Simulation summary

- BiBS3 (R-3): r2SCAN+rVV10 G 13 GPa, Young's modulus 34 GPa